{"compound": "Al4N2PAs", "space_group": "Pm", "method": "hybrid DFT (HSE06)", "lowest optical phonon at the zone centre (negative if imaginary) [cm⁻¹]": 89.31}
{"compound": "K3NaMoWO8", "space_group": "P3m1", "system": "+0.5% uniaxial strain along [11-20]", "method": "hybrid DFT (HSE06)", "calculated smallest direct gap [eV]": 6.361, "energy relative to the unstrained cell [meV/atom]": 0.066, "uniaxial stress, positive in tension [GPa]": 0.203}
{"compound": "Sc4NiAg3", "space_group": "P4/mmm", "method": "DFT (r2SCAN)", "calculated band gap [eV]": 0.00}
{"compound": "Fe3Ni4Ir", "space_group": "C2/m", "method": "DFT (r2SCAN)", "net magnetic moment [μB per atom]": 1.55}
{"compound": "KCu2TaSe4", "space_group": "Ama2", "method": "r2SCANh", "calculated least direct gap [eV]": 2.54, "density [g/cm³]": 5.22, "energy above competing phases [meV/atom]": 0}
{"compound": "SrNiSi2O6", "space_group": "C2/c", "method": "r2SCAN+U", "elastic constant (C46) [GPa]": -9.0}
{"compound": "FeRh3Pt2", "space_group": "P4/mmm", "method": "DFT (r2SCAN)", "magnetisation [T]": 0.17, "spin polarisation at Fermi level [%]": 17}
{"compound": "HfPdSi", "space_group": "Pnma", "method": "r2SCAN + spin-orbit coupling", "remark": "The undoped crystal's own electrons and holes change the coefficient by 10 μV/K or more up to 10²⁰ per cm³ at 300 K, up to 10²¹ at 600 K and up to 10²¹ at 900 K, and the second set's often at heavier doping and lower temperature too. Those values, of which some even have their sign reversed, hang on the overlap, and on giving electrons and holes the same relaxation time. HSE06 gives these bands no gap", "undoped conductivity over relaxation time (c, 300 K) [×10¹⁸ per Ω m s]": 12, "undoped conductivity over relaxation time (c, 600 K) [×10¹⁸ per Ω m s]": 19, "undoped conductivity over relaxation time (c, 900 K) [×10¹⁸ per Ω m s]": 27}
{"compound": "RbCeSn2Cl8", "space_group": "C2/m", "method": "r2SCAN+U", "energy above hull [meV/atom]": 63, "density [g/cm³]": 2.97}
{"compound": "Ba2YNbO6", "space_group": "Fm-3m", "system": "holes", "method": "HSE06 + spin-orbit coupling", "Seebeck coefficient at 600 K (doping 1e+18 per cm³) [μV/K]": 814, "Seebeck coefficient at 600 K (doping 1e+19 per cm³) [μV/K]": 616, "Seebeck coefficient at 600 K (doping 1e+20 per cm³) [μV/K]": 418, "Seebeck coefficient at 600 K (doping 1e+21 per cm³) [μV/K]": 221}
{"compound": "Y3O4Br", "space_group": "Cmcm", "system": "N-for-O substitution, site 8f at 0 0.27 0.09, in the growth that favours it most", "method": "r2SCAN with HSE06 band edges", "formation energy with Fermi level in mid gap [eV]": 1.60}
{"compound": "CuMn3Br8", "space_group": "C2/m", "method": "hybrid DFT (HSE06)", "sizes of the largest moments within atomic spheres (Mn) [μB]": 4.55, "sizes of the largest moments within atomic spheres (Cu) [μB]": 0.61}
{"compound": "Au2AlBi", "space_group": "R-3m", "method": "DFT (r2SCAN)", "permittivity at 633 nm (ε1)": -16, "permittivity at 633 nm (ε2)": 24}
{"compound": "Cs2KYbBr6", "space_group": "Fm-3m", "method": "r2SCAN+rVV10", "energy above hull [meV/atom]": 21, "cohesive energy [eV/atom]": 3.36, "density [g/cm³]": 4.11, "formation energy with spin-orbit coupling [eV/atom]": -2.010}
{"compound": "Y6MoO12", "space_group": "R-3", "method": "DFT-PBEsol", "remark": "doubtful", "mean electron effective mass [electron masses]": 3.39}
{"compound": "Mg8Rh2Pt", "space_group": "C2/m", "method": "DFT (r2SCAN)", "unscreened plasma energy of free electrons [eV]": 4.89, "least unscreened plasma energy over polarisations [eV]": 4.70, "lowest plasmon [eV]": 13.26, "plasmonic quality −ε1/ε2 at 633 nm": 0.47, "sunlight absorbed by an opaque piece [%]": 34, "daylight through a 10 nm film [%]": 31}
{"compound": "I-42d CdSnAs2(101) on F-43m HfPdSn(110)", "method": "r2SCAN+rVV10 with HSE06 band edges", "valence offset (film less substrate) [eV]": -0.19, "conduction offset (film less substrate) [eV]": -0.58}
{"compound": "β-Si3N4", "space_group": "P63/m", "system": "P on Si's site next to interstitial O", "method": "PBE0", "binding energy (positive if they attract) (P_Si(+1) + O_i(0) → P_Si–O_i(+1)) [eV]": -0.05, "binding energy (positive if they attract) (P_Si(+1) + O_i(-1) → P_Si–O_i(0)) [eV]": 1.14}
{"compound": "Fm-3m Au(111) on R-3 Ba2BiSbO6(10-11)", "method": "r2SCAN+rVV10 with HSE06 band edges", "remark": "this method failed a lab check: a barrier's change between two metals on one substrate", "electron barrier [eV]": 2.18, "hole barrier [eV]": 0.524}
{"compound": "Ni8Ga2Sb", "space_group": "C2/m", "method": "DFT (r2SCAN)", "reflectance (450 nm) [%]": 45, "reflectance (550 nm) [%]": 55, "reflectance (633 nm) [%]": 60, "reflectance (650 nm) [%]": 61}
{"compound": "Na6CdBr6Cl2", "space_group": "Fm-3m", "method": "r2SCAN+rVV10", "energy above hull [meV/atom]": 9, "cohesive energy [eV/atom]": 3.04, "density [g/cm³]": 3.44}
{"compound": "Mg3Rh3Sn", "space_group": "R-3m", "method": "DFT (r2SCAN)", "states at Fermi level with spin-orbit coupling [per eV per atom]": 0.15}
{"compound": "CsNaLaF5", "space_group": "C2/c", "method": "DFT (r2SCAN)", "field gradient Vzz (Cs) [×10²¹ V/m²]": 10.4, "field gradient's asymmetry (Cs)": 0.11, "quadrupole coupling size (Cs) [MHz]": 0.864, "highest NQR line (Cs) [MHz]": 0.185, "field gradient Vzz (Na) [×10²¹ V/m²]": 0.48, "field gradient's asymmetry (Na)": 1}
{"compound": "Fm-3m SrO(100) on P4/mmm TlAlF4(001)", "method": "r2SCAN+rVV10 with HSE06 band edges", "valence offset (film less substrate) [eV]": 1.49, "conduction offset (film less substrate) [eV]": 0.995}